{"formula": "MnAuInTe3", "sg": "Cmcm", "xc": "r²SCAN+rVV10", "number of 5p electrons per indium atom in filled states": 1.7, "number of 5s electrons per tellurium atom in filled states": 1.8, "Te 5s-band center vs. EF (occupied states) [eV]": -11.44, "number of 5p electrons per tellurium atom in filled states": 4.4, "Te 5p-band center vs. EF (occupied states) [eV]": -2.94}
{"formula": "AgRh3La2Sb4", "sg": "#115", "xc": "r2SCAN meta-GGA", "number of 5d electrons per lanthanum atom in filled states": 2.2, "La 5d-band center vs. EF (occupied states) [eV]": -2.43, "number of 4f electrons per lanthanum atom in filled states": 0.2, "La 4f-band center vs. EF (occupied states) [eV]": -1.59, "number of 4d electrons per rhodium atom in filled states": 8.5, "Rh 4d-band center vs. EF (occupied states) [eV]": -2.56}
{"formula": "MoW2V", "sg": "#71", "xc": "r2SCAN meta-GGA", "elastic stiffness C11 [GPa]": 494, "elastic stiffness C12 [GPa]": 176, "elastic stiffness C13 [GPa]": 169, "elastic stiffness C22 [GPa]": 446, "elastic stiffness C23 [GPa]": 225, "elastic stiffness C33 [GPa]": 429}
{"formula": "Cs3MgInSn3", "sg": "P21/m", "xc": "r²SCANh", "calculated Eg^dir [eV]": 1.56, "calculated band gap with SOC [eV]": 1.52, "crystal density [g/cc]": 3.98, "formation energy ΔEcp relative to the most competing phases [meV/atom]": 32}
{"formula": "Al4Au3PtCa2", "sg": "#115", "xc": "r2SCAN meta-GGA", "Vzz(Ca) [×10²¹ V/m²]": 0.77, "asymmetry parameter of the electric field gradient at Ca": 0.27, "Ca NQCC (absolute value) [MHz]": 0.759, "highest Ca NQR frequency [MHz]": 0.162}
{"formula": "NpGdO4", "sg": "#123", "xc": "r²SCAN+U", "O NQCC (absolute value) [MHz]": 1.43, "highest O NQR frequency [MHz]": 0.411}
{"formula": "(11-20) Al3BN2P2 surface", "sg": "#156", "case": "8.2 Å thick", "xc": "vdW-DF-cx", "surface electron affinity χ [eV]": 3.67}
{"formula": "Pb2K5F13", "sg": "#12", "xc": "r²SCAN shifted to the HSE06 gap", "long-wavelength limit of the optical refractive index n∞": 1.47, "ion-clamped dielectric constant": 2.16, "optical constant n at 589 nm": 1.48, "birefringence Δn at long wavelengths": 0.008, "birefringence Δn at 589 nm": 0.008, "Abbe value": 47}
{"formula": "SnGa2Sr", "sg": "#62", "xc": "r2SCAN meta-GGA", "ε″ (interband, 3 eV)": 17, "ε″ (interband, 5 eV)": 5.3}
{"formula": "AlInN2(110) (Pmc21) [wurtzite (10-10)]/GeS2(001) (P21/c) heterojunction", "xc": "r²SCAN+rVV10 with HSE06 band edges", "valence band step from GeS2 to AlInN2 [eV]": 0.97, "conduction band step from GeS2 to AlInN2 [eV]": 0.03}
{"formula": "Co5FeTi4", "sg": "#123", "xc": "r2SCAN meta-GGA", "number of 3d electrons per titanium atom in filled states": 3.0, "Ti 3d-band center vs. EF (occupied states) [eV]": -2.41, "number of 3d electrons per iron atom in filled states": 6.6, "Fe 3d-band center vs. EF (occupied states) [eV]": -3.65, "number of 3d electrons per cobalt atom in filled states": 7.8, "Co 3d-band center vs. EF (occupied states) [eV]": -2.72}
{"formula": "IrRhSc2", "sg": "#123", "xc": "r2SCAN meta-GGA", "⟨V_Bader⟩(Sc) [Å^3]": 9.7, "⟨V_Bader⟩(Rh) [Å^3]": 22.0, "⟨V_Bader⟩(Ir) [Å^3]": 24.8}